With GGA-PBEsol, we obtain for rocksalt CrN [Fm3̄m, #225] a unit cell volume of 66.88 Å³ and a number of atoms in the cell of 8. With PET-OMat-S (machine-learned potential), we obtain for VRh₄ [I4/m, #87] a unit-cell volume (Z = 2) of 138.6 Å³ and a volume per atom of 13.86 Å³. With HSE, we obtain for BaY2O4 [Pnma] a unit cell volume (28 atoms) of 433.2 Å³. Calculations on hexagonal Sb2Te [P-3m1] with r2SCAN+rVV10 yield a volume of the unit cell (Z = 3) of 287.5 Å³. With r2SCANh, we obtain for inverse spinel MgGa₂O₄ [P4₁22, #91] a unit cell volume (28 atoms) of 280.3 Å³ and a volume per atom of 10.01 Å³. With Stillinger-Weber (force field), we obtain for Hg₃Zn₃TeS₂Se₃ [P31m, #157] a cell volume V of 302.8 Å³ and a number of formula units Z of 1. Calculations on Pt₆InSi [P4/mmm, #123] with GGA-PBEsol yield a volume of the conventional unit cell of 121.2 Å³, a number of formula units Z of 1 and a volume per atom of 15.15 Å³. With MACE-MPA-0 (machine-learned potential), we obtain for CSi₉ [I4̄m2, #119] a unit cell volume of 362.7 Å³ and a number of formula units Z of 2. Calculations on In2AsP [P-4m2] with r²SCAN yield a cell volume of 108.3 Å³ and a number of formula units Z of 1. With GGA-PBEsol, we obtain for Zn₂SnPbAs₂Sb₂ [P1, #1] a unit cell volume of 458.1 Å³ and a number of atoms in the cell of 16. With GGA-PBEsol, we obtain for Ni5Ga3 [Cmmm] a unit cell volume (16 atoms) of 182.8 Å³. Calculations on AgBiSb₂Te₄ [Pmmm, #47] with MACE-MPA-0 (machine-learned potential) yield a cell volume V (8 atoms) of 248.8 Å³. Calculations on NaAlF₄ [Pnma, #62] with r²SCAN yield a volume of the conventional unit cell of 557.8 Å³ and a number of atoms in the cell of 48. Calculations on Al₃PAs₂ [Imm2, #44] with PET-OMAD-S (machine-learned potential) yield a volume of the unit cell (12 atoms) of 264.3 Å³. With GGA-PBEsol, we obtain for Ta₄NbW [P4/mmm, #123] a conventional cell volume of 103.4 Å³, a number of formula units Z of 1 and a volume per atom of 17.23 Å³. Calculations on Sb₄Se₃Te₃ [C2/m, #12] with LDA yield a volume of the unit cell of 580.0 Å³ and a number of formula units Z of 2. With WC, we obtain for InAlGa₂As₄ [Amm2, #38] a unit-cell volume of 385.6 Å³ and a number of formula units Z of 2. With SOGGA, we obtain for VWMnGe [F-43m] (remark: not the ground state; doubtful) a unit cell volume (16 atoms) of 209.3 Å³. With PET-OMat-S (machine-learned potential), we obtain for BaAgAuSiTe3Se [P1] a unit cell volume (Z = 1) of 258.6 Å³. With GGA-PBEsol, we obtain for Sc2AlN3 [P-3m1] a volume of the conventional unit cell of 61.16 Å³ and a number of atoms in the cell of 6. Calculations on LuOCl [P2₁3, #198] with r²SCAN yield a unit cell volume of 205.2 Å³ and a number of atoms in the cell of 12. With r2SCAN+rVV10, we obtain for Ag4IBr3 [Pmn21] a volume of the unit cell of 492.3 Å³ and a number of formula units Z of 2. With r2SCAN+D3(BJ), we obtain for Hf2TeSe6 [P-31m] a conventional cell volume (Z = 1) of 235.3 Å³. With r2SCAN+rVV10, we obtain for Pd₈Ge [I4/mmm, #139] a volume of the conventional unit cell (18 atoms) of 262.9 Å³. With r2SCAN+SOC, we obtain for Ti₄ZrC₄ [I4/m, #87] a unit cell volume (Z = 2) of 214.9 Å³ and a volume per atom of 11.94 Å³. With r2SCAN+U, we obtain for Mn₂Si₂O₇ [Cm, #8] a volume of the unit cell of 243.8 Å³ and a number of atoms in the cell of 22. With SevenNet-l3i5 (machine-learned potential), we obtain for NpCo₂Si₂ [I4/mmm, #139] (remark: not the ground state) a unit-cell volume (Z = 2) of 142.2 Å³. Calculations on Nd₃O₄Cl [Pmma, #51] with r²SCAN yield a volume of the unit cell of 261.6 Å³, a number of formula units Z of 2 and a volume per atom of 16.35 Å³. Calculations on LiYbW₂O₈ [P2/c, #13] with GGA-PBEsol yield a volume of the conventional unit cell of 285.8 Å³ and a number of atoms in the cell of 24. With LDA, we obtain for PtRh₃ [Cmmm, #65] a cell volume V (8 atoms) of 109.2 Å³ and a volume per atom of 13.65 Å³. With r²SCAN, we obtain for TiOBr₂ [Imm2, #44] a unit cell volume (Z = 2) of 184.6 Å³. With HSEsol, we obtain for SrAg2Sn2 [P4/nmm] a unit cell volume of 247.3 Å³ and a number of atoms in the cell of 10.